Computed values

We ran r2SCAN+rVV10 with HSE06 band edges on O on N's site in SrCa2BiN (P4/mmm) (in the growth that favours it most) and found that its formation energy in the +1 charge state with the Fermi level at the valence band maximum is -0.67 eV and its formation energy in the 0 charge state with the Fermi level at the valence band maximum is 0.16 eV.

We ran r2SCAN+rVV10 with HSE06 band edges on a N atom occupying a Te lattice site (NTe) in tetragonal CuZn2AlTe4 (I-42m, tetragonal) (at the allowed chemical potentials that minimize its formation energy) and found that its formation energy in the 0 charge state with the Fermi level at the valence band maximum is 3.91 eV and its formation energy in the -1 charge state with the Fermi level at the valence band maximum is 3.96 eV.

We ran r2SCAN with HSE06 band edges on a Zr atom occupying a La lattice site (ZrLa) in tetragonal LaBiCu2O2S2 (P4mm, tetragonal) (at the allowed chemical potentials that minimize its formation energy) and found that its formation energy in the +1 charge state with the Fermi level at the valence band maximum is 0.96 eV and its formation energy in the 0 charge state with the Fermi level at the valence band maximum is 2.38 eV.

We ran r2SCAN with HSE06 band edges on the O vacancy (VO) in orthorhombic CaTi2O5 (Pbam, orthorhombic) (Wyckoff position 4f (0, 0.5, 0.29), growth conditions most favorable for the defect) (remark: further charges may be stable) and found that its formation energy in the +2 charge state with the Fermi level at the valence band maximum is -6.30 eV.

When F on O's site in α-Ga2O3 (R-3c) (in the growth that favours it most) is calculated with r2SCAN with HSE06 band edges (remark: further charges may be stable), the formation energy in the +1 charge state with the Fermi level at the valence band maximum is -3.11 eV and the formation energy in the 0 charge state with the Fermi level at the valence band maximum is 1.49 eV.

We ran r2SCAN with HSE06 band edges on the Ga self-interstitial (Ga_i) in wolframite-type GaTaO4 (at the allowed chemical potentials that minimize its formation energy) (remark: further charges may be stable) and found that its formation energy in the +3 charge state with the Fermi level at the valence band maximum is -8.09 eV and its formation energy in the +2 charge state with the Fermi level at the valence band maximum is -3.90 eV.

We ran r2SCAN+rVV10 with HSE06 band edges on Y vacancy in BaYCuTe3 (Cmcm) (in the growth that favours it most) and found that its formation energy in the +1 charge state with the Fermi level at the valence band maximum is 2.03 eV and its formation energy in the -3 charge state with the Fermi level at the valence band maximum is 3.09 eV.

We ran r2SCAN+rVV10 with HSE06 band edges on a P-on-As antisite (PAs) in tetragonal ordered InAs0.5P0.5 (P-4m2, tetragonal) (at the allowed chemical potentials that minimize its formation energy) and found that its formation energy in the 0 charge state with the Fermi level at the valence band maximum is 0.01 eV.

When a Sm atom occupying a Sr lattice site (SmSr) in monoclinic SrSiN2 (P2_1/c, monoclinic) (at the allowed chemical potentials that minimize its formation energy) is calculated with r2SCAN with HSE06 band edges, the formation energy in the +1 charge state with the Fermi level at the valence band maximum is -1.60 eV, the formation energy in the 0 charge state with the Fermi level at the valence band maximum is 1.50 eV and the formation energy in the -1 charge state with the Fermi level at the valence band maximum is 5.45 eV.

We ran r2SCAN with HSE06 band edges on H in an interstitial position (H_i) in orthorhombic P4ON6 (Pnnm, orthorhombic) (at the allowed chemical potentials that minimize its formation energy) and found that its formation energy in the +1 charge state with the Fermi level at the valence band maximum is -1.54 eV, its formation energy in the 0 charge state with the Fermi level at the valence band maximum is 2.56 eV and its formation energy in the -1 charge state with the Fermi level at the valence band maximum is 4.80 eV.

When Li on Mg's site in Rb2Mg5As4 (Cmcm) (site 4c at 0 0.01 0.25, in the growth that favours it most) is calculated with r2SCAN+rVV10 with HSE06 band edges (remark: further charges may be stable), the formation energy in the 0 charge state with the Fermi level at the valence band maximum is 0.78 eV and the formation energy in the -1 charge state with the Fermi level at the valence band maximum is 1.32 eV.

We ran r2SCAN with HSE06 band edges on a Li atom occupying a Hg lattice site (LiHg) in wurtzite-stannite Cu2HgSiSe4 (at the allowed chemical potentials that minimize its formation energy) and found that its formation energy in the 0 charge state with the Fermi level at the valence band maximum is 0.60 eV and its formation energy in the -1 charge state with the Fermi level at the valence band maximum is 0.64 eV.